formula  symmetry  theory  result
Li2SbNbO6  R3  PBE  unit cell volume (hexagonal axes) 321.6 Å³; number of formula units Z 3; volume per atom 10.72 Å³
monoclinic germanium disulphide  Cc  r²SCAN+rVV10  unit cell volume 591.4 Å³; number of formula units Z 8
trigonal Ta4W2Ti3  P-3m1  EAM (force field)  unit cell volume 157.4 Å³; number of atoms in the cell 9
cubic ordered Na0.5Li0.5F  Fd-3m  r2SCAN  unit cell volume 640.6 Å³; number of atoms in the cell 64; volume per atom 10.01 Å³
ScIn3  I4/mmm  LDA  unit cell volume 171.7 Å³; number of formula units Z 2; volume per atom 21.46 Å³
monoclinic Cd5ZnTe3SSe2  Cm  PBEsol  unit cell volume (Z = 2) 704.2 Å³
orthorhombic RuC2  Immm  r²SCAN+rVV10  unit cell volume 55.44 Å³; number of formula units Z 2
monoclinic RbCdIrBr4Cl2  C2  LDA  unit cell volume 542.4 Å³; number of formula units Z 2
trigonal WMo2ReS8  P3m1  PBE+D3(BJ)  unit cell volume 206.2 Å³; number of formula units Z 1
CaNiN  P42/mmc  HSE06  unit cell volume (6 atoms) 87.91 Å³
trigonal NdCu3S3  P-31m  HSE06  unit cell volume (14 atoms) 261.0 Å³; volume per atom 18.64 Å³
tetragonal LaSb2O4I  P4/mmm  r²SCAN-L  unit cell volume (Z = 1) 147.6 Å³
KNaCd2Bi2  P4mm  PBEsol  unit cell volume (6 atoms) 185.6 Å³
tetragonal Mn7Co3Ga2C2  I4/mmm  r2SCAN  unit cell volume 336.0 Å³; number of atoms in the cell 28; volume per atom 12.00 Å³
monoclinic palladium ditelluride  C2/m  PBE  unit cell volume (6 atoms) 151.5 Å³
orthorhombic Pb2HfNbO6  Pmm2  PBE  unit cell volume (Z = 1) 141.2 Å³
TaSnTe4  P-6m2  rev-vdW-DF2  unit cell volume (6 atoms) 175.2 Å³
hexagonal LiAuC2  P-6m2  SevenNet-l3i5+D3(BJ) (machine-learned potential)  unit cell volume 62.71 Å³; number of formula units Z 1; volume per atom 15.68 Å³
hexagonal VCoSi  P63mc  PBEsol  unit cell volume (6 atoms) 71.66 Å³
orthorhombic MnFeO3  Ibca  r²SCAN+U  unit cell volume 843.2 Å³; number of atoms in the cell 80
rhombohedral BiScO2  R-3m  r²SCAN+rVV10  unit cell volume (hexagonal axes) 178.6 Å³; number of formula units Z 3
Sc4Ni2In3Si  Cmmm  r2SCAN  unit cell volume 2314 Å³; number of formula units Z 12
monoclinic iron orthovanadate  P21/c  r²SCAN+U  unit cell volume (24 atoms) 390.5 Å³
orthorhombic TmNiB4  Pbam  PBE  unit cell volume 225.6 Å³; number of formula units Z 4
rhombohedral YAc2AlO6  R-3  HSE06  unit cell volume (hexagonal axes) 405.0 Å³; number of atoms in the cell 30
trigonal ordered In0.375Al0.625Sb  P3m1  r2SCAN  unit cell volume 505.3 Å³; number of atoms in the cell 16
orthorhombic Cu7Ag  Cmmm  r2SCAN  unit cell volume 195.4 Å³; number of atoms in the cell 16; volume per atom 12.21 Å³
tetragonal barium ferroniobate  P4/mmm  PBEsol  unit cell volume (10 atoms) 131.3 Å³
NiAg3  Pmmm  r2SCAN  unit cell volume (Z = 1) 62.06 Å³
rhombohedral Tl3SbS3  R3m  r²SCANh  unit cell volume (hexagonal axes, Z = 3) 614.5 Å³
tetragonal Hf2RhAu3  P4mm  TM  unit cell volume 104.5 Å³; number of atoms in the cell 6
rock-salt InSe  Fm-3m  PBEsol+D3(BJ)  unit cell volume 188.8 Å³; number of formula units Z 4; volume per atom 23.60 Å³